Calculated properties

SrAgAuGe (Pmm2)
functional: r²SCAN
volume of the conventional unit cell (16 atoms): 371.7 Å³

PtSi2 (Pnnm)
functional: HSE
volume of the conventional unit cell: 94.54 Å³
number of atoms in the cell: 6

ceria (CeO2)
functional: r²SCAN
volume of the conventional unit cell: 160.8 Å³
number of formula units Z: 4

Au2CaSiTe4 (I-42m)
functional: GGA-PBEsol
volume of the conventional unit cell: 503.6 Å³
number of atoms in the cell: 16

CuMnP (Pnma)
functional: HSE
volume of the conventional unit cell (Z = 4): 170.5 Å³

Au2In2Sb (P-3m1)
functional: GGA-PBEsol
volume of the conventional unit cell (Z = 1): 117.6 Å³

N4Ti7Zr (Cm)
functional: PET-OMat-S (machine-learned potential)
volume of the conventional unit cell: 310.5 Å³
number of formula units Z: 2

PaXeF9 (P-1)
functional: r2SCAN+D4
volume of the conventional unit cell: 354.6 Å³
number of formula units Z: 2

CTaZr (C2/m)
functional: r²SCAN
volume of the conventional unit cell (12 atoms): 185.2 Å³

Hg3Se2Te (Imm2)
functional: GGA-PBEsol
volume of the conventional unit cell: 367.7 Å³
number of atoms in the cell: 12

Pt4Sb4Zr3 (I-42m)
functional: GGA-PBEsol
volume of the conventional unit cell (Z = 2): 500.6 Å³
volume per atom: 22.75 Å³

As2BeP2Sn2Zn (P1)
functional: r²SCAN
volume of the conventional unit cell (8 atoms): 179.3 Å³